Task: estimate the DFT-r2SCAN result for monoclinic Y3Mg2In4 (space group C2/m, No. 12).
Answer: unit-cell volume (Z = 2) 452.0 Å³ and volume per atom 25.11 Å³

Q: What does DFT-HSE06 give for orthorhombic lanthanum cobalt oxide (space group Imma, No. 74) (remark: doubtful)?
A: The volume of the unit cell (20 atoms) is 218.6 Å³ and the volume per atom is 10.93 Å³.

Q: What does DFT-PBE give for Ge3SiO8 (space group P2/m)?
A: The cell volume V is 111.7 Å³ and the number of formula units Z is 1.

Task: estimate the DFT-PBEsol result for Ti (space group P6/mmm).
Answer: unit cell volume 49.64 Å³ and number of atoms in the cell 3

Task: estimate the HSEsol result for Ga4As2O9 (space group P2/m).
Answer: unit-cell volume 709.2 Å³ and number of atoms in the cell 60

Q: What does PET-OMAD-S (machine-learned potential) give for tetragonal Ba2SeH2 (space group I4/mmm, No. 139)?
A: The unit cell volume is 232.5 Å³ and the number of formula units Z is 2.

Task: estimate the r²SCAN+D4+SOC result for CdAt2 (space group P42/nmc).
Answer: volume of the conventional unit cell (Z = 2) 270.7 Å³

Task: estimate the DFT-r2SCAN result for CsMnIrH6 (space group P4/nmm).
Answer: conventional cell volume 245.5 Å³ and number of formula units Z 2

Q: What does DFT-r2SCAN give for rhombohedral Hg3Cd2Te5 (space group R-3m, No. 166)?
A: The unit-cell volume (hexagonal axes) is 850.7 Å³, the number of formula units Z is 3 and the volume per atom is 28.36 Å³.

Task: estimate the DFT-r2SCAN result for rhombohedral erbium aluminate (space group R-3c, No. 167).
Answer: unit-cell volume (hexagonal axes) 300.3 Å³ and number of formula units Z 6

Q: What does r²SCAN+rVV10 give for Sc3Si4Bi3 (space group P-62m)?
A: The unit cell volume (Z = 5) is 1128 Å³ and the volume per atom is 22.55 Å³.

Q: What does DFT-r2SCAN give for tetragonal Ba2ScIr2O2 (space group I4/mmm, No. 139)?
A: The volume of the unit cell (28 atoms) is 547.7 Å³.

Q: What does DFT-r2SCAN give for orthorhombic TiNb6In (space group Amm2, No. 38)?
A: The conventional cell volume (Z = 2) is 292.7 Å³.

Q: What does HSE06+D3 give for 3R-molybdenum disulphide (space group R3m, No. 160)?
A: The volume of the conventional unit cell (hexagonal axes) is 158.7 Å³, the number of formula units Z is 3 and the volume per atom is 17.64 Å³.

Task: estimate the r²SCAN+U result for triclinic Ba3Sr5Cu5Co3O24 (space group P1, No. 1).
Answer: unit cell volume 466.4 Å³ and number of formula units Z 1

Task: estimate the CHGNet 0.3.0 (machine-learned potential) result for ω-hafnium.
Answer: unit-cell volume 66.38 Å³, number of atoms in the cell 3 and volume per atom 22.13 Å³